[HSE] ZnAl2S4 (I-4): total magnetic moment = 0.00 μB per formula unit
[r²SCAN] Os2Ir7B (P-6m2): total magnetic moment = 0.00 μB per formula unit
[DFT-LDA] NiOF3 (C2/m) (remark: another spin order may be lower): total magnetic moment = 2.31 μB per formula unit
[r²SCAN] Ta2CoAl3 (R-3m): total magnetic moment = 0.00 μB per formula unit
[r2SCAN+rVV10] jadeite (NaAlSi2O6): total magnetic moment = 0.00 μB per formula unit
[GGA-PBEsol] CaLaGdCu6 (P63/mmc) (remark: another spin order may be lower): total magnetic moment = 7.27 μB per formula unit
[HSEsol] Cd8Si8Sb15P (C2): total magnetic moment = 0.00 μB per formula unit
[DFT-LDA] ZrTiV2O8 (Imm2) (remark: another spin order may be lower): total magnetic moment = 2.00 μB per formula unit
[r2SCAN+rVV10] Y2FeCo (R3m): total magnetic moment = 0.00 μB per formula unit
[r²SCAN] Ce4Co3Ir7B4 (R-3m): total magnetic moment = 0.82 μB per formula unit
[GGA-PBE] K2Sn(OH)6 (R-3): total magnetic moment = 0.00 μB per formula unit
[DFT-LDA] CoI2 (P-3m1) (remark: other calculations of this phase find no net moment): total magnetic moment = 1.00 μB per formula unit
[r²SCAN] SrYOs3Si3 (P4/nmm): total magnetic moment = 0.00 μB per formula unit
[r2SCAN+U] Mn2TiO4 (I-42d): total magnetic moment = 0.00 μB per formula unit
[r²SCAN] HfTa2WPbB4 (Immm): total magnetic moment = 0.00 μB per formula unit
[r²SCAN] Tl3Nb4O12 (R-3m): total magnetic moment = 0.00 μB per formula unit
[r²SCAN] YbBPO5 (P3221): total magnetic moment = 0.00 μB per formula unit
[GGA-PBE] TlSi2Te (P-3m1): total magnetic moment = 0.00 μB per formula unit
[GGA-PBEsol] LiMgGa (P-62m): total magnetic moment = 0.00 μB per formula unit
[GGA-PBE] RbSb(BF4)F3 (R3m): total magnetic moment = 0.00 μB per formula unit
[r²SCAN] olivine-type Mn2SiS4 (Pnma): total magnetic moment = 0.00 μB per formula unit
[r²SCAN] BaSr2GaO4F (I4/mcm): total magnetic moment = 0.00 μB per formula unit
[GGA-PBEsol] Tl2FeSe2 (Ibam) (remark: not the ground state; doubtful: it relaxed to a cell whose proportions differ from the given one's by over 8%): total magnetic moment = 3.48 μB per formula unit
[r2SCAN+rVV10] NiAgPt5 (R3m) (remark: another spin order may be lower): total magnetic moment = 1.39 μB per formula unit
[r²SCAN] L21 Ni2CuSn: total magnetic moment = 0.00 μB per formula unit
[r²SCAN] PdAgAu (Imm2): total magnetic moment = 0.00 μB per formula unit
[r²SCAN] ZrRuB (P-62m): total magnetic moment = 0.00 μB per formula unit
[r2SCAN+U+rVV10] SrO2 (P2/c): total magnetic moment = 0.00 μB per formula unit
[r²SCAN] Ca3SnSe4 (I4132): total magnetic moment = 0.00 μB per formula unit
[r2SCAN+D4] Ge5Te6 (R-3m): total magnetic moment = 0.00 μB per formula unit
[v2-sregTM] Co3PtNi2 (P3m1) (remark: another spin order may be lower): total magnetic moment = 6.93 μB per formula unit
[r²SCAN] Y5Pd2Cd (I4/mcm) (remark: the magnetic order is undecided): total magnetic moment = 0.68 μB per formula unit